Calculated properties

When HgPb₃STe₃ in P3m1 is calculated with PBEsol, the cell volume V (8 atoms) is 295.4 Å³. When the indium gallium gold phosphide InGa₂AuP₄ in P4̄2m is calculated with PET-OMat-S (machine-learned potential), the cell volume V (Z = 1) is 178.5 Å³ and the volume per atom is 22.31 Å³. We ran LDA on Pt₃ReSSe₇ in P3m1 and found that its cell volume V is 235.9 Å³ and its number of formula units Z is 1. We ran r2SCAN on NaCl-type zinc sulfide and found that its cell volume V is 129.8 Å³ and its number of atoms in the cell is 8.